DFT results

Crystal & Symmetry & System & Functional & Remark & Result \\
\hline
Ba2GeSe2S2 & P21/m & (010) surface, ending in Se over Ba2GeS2, from the bulk band edges & r2SCAN+rVV10 & - & surface ionization potential 5.54 eV \\
gallogermanate bromide sodalite (Na$_4$Ga$_3$Ge$_3$O$_{12}$Br) & - & (110) slab, outermost layer half a layer of Na$_2$O$_2$Br, subsurface GaGe, from the bulk band edges & r²SCAN & - & surface ionization potential 7.45 eV \\
Rb$_2$PbCr$_2$O$_8$ & #166 & (11$\bar{2}$0) slab, outermost layer 2 O, subsurface Rb$_2$PbCr$_2$O$_4$, from the bulk band edges & HSE & - & surface ionization potential 7.68 eV \\
CdAl$_4$As$_4$Se & #160 & (11$\bar{2}$0) slab, outermost layer CdAl$_4$As$_4$Se, subsurface CdAl$_4$As$_4$Se, from the bulk band edges & HSE & - & surface ionization potential 5.79 eV \\
Ba$_7$Sn(BO$_3$)$_6$ & #148 & (10$\bar{1}$1) slab, outermost layer Ba, subsurface 2 O, from the bulk band edges & HSE & - & surface ionization potential 4.98 eV \\
CaLaAgTe$_3$ & #11 & (010) slab, 6.5 Å film & HISS+SOC & - & surface ionization potential 4.99 eV \\
HgGa$_2$Se$_3$ & #12 & (100) slab & r²SCAN & - & surface ionization potential 5.38 eV \\
BaCuAuO$_4$ & #12 & (10$\bar{1}$) slab & r2SCAN+rVV10 & - & surface ionization potential 5.22 eV \\
ScGeBiTe$_4$ & - & nanosheet & HSE & doubtful & ionization potential 6.18 eV \\
MgZnSe$_2$ & #8 & (010) slab, outermost layer MgZnSe$_2$, subsurface MgZnSe$_2$, from the bulk band edges & HSE & - & surface ionization potential 6.57 eV \\
Ag$_2$MgGaF$_7$ weberite & - & (013) slab, outermost layer 2 F, subsurface F and Ag$_3$Ga, from the bulk band edges & r²SCAN & - & surface ionization potential 6.59 eV \\
Zn$_2$SeS & #156 & (11$\bar{2}$0) slab, outermost layer Zn$_2$SeS, subsurface Zn$_2$SeS, from the bulk band edges & HSE & - & surface ionization potential 6.29 eV \\
alpha-silicon nitride & - & (0001) slab, outermost layer 3 N, subsurface 3 Si, from the bulk band edges & r²SCAN & - & surface ionization potential 7.17 eV \\
Ba6SnNb4O18 & R-3m & (10-17) surface, ending in BaO over O and Ba, from the bulk band edges & HSE & - & surface ionization potential 5.97 eV \\
Zn$_2$Fe(PO$_4$)$_2$·4H$_2$O & #14 & (001) slab, outermost layer O (out of PO), subsurface O, H, P (out of PO) and H, from the bulk band edges & r2SCAN+U & - & surface ionization potential 6.47 eV \\
manganese metavanadate & #15 & (110) slab, outermost layer O (out of VO), subsurface V (out of VO) and 2 O, from the bulk band edges & HSE & - & surface ionization potential 8.17 eV \\